{"compound": "α-aluminum(III) oxide", "space_group": "R3̄c, #167", "system": "C at the Al position complexed with interstitial O", "method": "PBE0", "remark": "the host may rearrange around C_Al–O_i(+3)", "association energy ((C_Al-Oᵢ)³⁺ from C_Al²⁺ + Oᵢ⁺, energy released on pairing) [eV]": 1.29}
{"compound": "NO₂BF₄", "space_group": "P2₁/c, #14", "method": "r²SCAN+rVV10", "average electron effective mass [m₀]": 9.00}
{"compound": "Cs2Rb3KH6", "space_group": "C2/m", "method": "r2SCAN", "band gap Eg neglecting spin-orbit coupling (r2SCAN) [eV]": 2.99}
{"compound": "matlockite-type barium hydride bromide", "method": "HSE06", "high-frequency dielectric constant": 3.68, "refractive index": 1.92, "linear birefringence": 0.008, "below-gap reflectance": 0.099, "high-frequency polarizability α∞ [Å³ per formula unit]": 8.42}
{"compound": "Nb₂ScC₂N", "space_group": "I4/mmm, #139", "system": "spin-orbit: if heavy", "method": "r²SCAN with the coupling to phonons", "Sommerfeld constant from r2SCAN with any spin-orbit coupling correction included [mJ/(mol K²)]": 6.14}
{"compound": "ordered Cd₀.₅Zn₀.₅Te", "space_group": "P4̄m2, #115", "system": "neutral Te-site vacancy, Te-rich", "method": "r²SCAN+rVV10", "energy of formation [eV]": 2.71}
{"compound": "tetragonal sodium tetrathiophosphate", "method": "r2SCAN", "P 3p orbital occupancy per atom": 2.8, "S 3p orbital occupancy per atom": 4.8, "normalized first moment of the occupied S 3p projected density of states about the VBM [eV]": -2.07}
{"compound": "La6Au2C", "space_group": "P21/c", "method": "r2SCAN", "volume per atom [Å3/atom]": 30.2}
{"compound": "BiSr₄SbBr₂", "space_group": "P2/m, #10", "method": "r²SCAN+rVV10", "effective mass of holes in the b direction [m₀]": 0.68, "hole eff. mass (9° from c) [m₀]": 1.6, "hole effective mass mh* at 9° from the (100) normal [m₀]": 2.7}
{"compound": "Mn₂Pt₃Co₄", "space_group": "C2/m, #12", "system": "-2.4% biaxial strain in the (001) plane", "method": "PET-OMat-S (machine-learned potential)", "volume per atom [Å3/atom]": 12.8}
{"compound": "InRu₆Ti₅", "space_group": "Immm, #71", "method": "r2SCAN", "imaginary part of the interband dielectric function at 0.5 eV": 32, "imaginary part of the interband dielectric function at 0.75 eV": 15, "imaginary part of the interband dielectric function at 1 eV": 7.7, "imaginary part of the interband dielectric function at 1.25 eV": 18, "imaginary part of the interband dielectric function at 1.5 eV": 33, "imaginary part of the interband dielectric function at 2 eV": 35}
{"compound": "elemental silicon-VII", "method": "LDA", "mean density of states in a window of roughly ±0.4 eV centred on EF [states/eV per atom]": 0.410, "total energy with respect to the Pm3̄m structure [meV per atom]": 151.0}